Calculations on Zr2Mn2InGa (space group Cmcm) with r2SCAN meta-GGA yield a largest site-resolved magnetic moment of 3.57 μB, a spontaneous magnetization of 0.00 T, a modulus of the electron spin polarization P(EF) of 0.0 % and a magnetic energy difference ΔE = E_other − EFM (lowest-energy other order) of -35 meV per magnetic atom. With r²SCAN+D4, we obtain for TaSeS (space group P63mc) (remark: the magnetic order is undecided) a largest site-resolved magnetic moment of 0.33 μB, a spontaneous magnetization of 0.14 T, a modulus of the electron spin polarization P(EF) of 48 % and a magnetic energy difference ΔE = E_other − EFM (lowest-energy other order) of 1 meV per magnetic atom. Calculations on Li4IrH3 (space group P-6m2) with r2SCAN meta-GGA yield a largest site-resolved magnetic moment of 0.07 μB, a spontaneous magnetization of 0.01 T, a modulus of the electron spin polarization P(EF) of 3 % and a magnetic energy difference ΔE = E_other − EFM (lowest-energy other order) of 1.1 meV per magnetic atom. With r²SCAN+rVV10, we obtain for Li2LaI3 (space group R-3m) (remark: the magnetic order is undecided) a largest site-resolved magnetic moment of 0.07 μB, a spontaneous magnetization of 0.01 T, a modulus of the electron spin polarization P(EF) of 15 % and a magnetic energy difference ΔE = E_other − EFM (lowest-energy other order) of 2 meV per magnetic atom.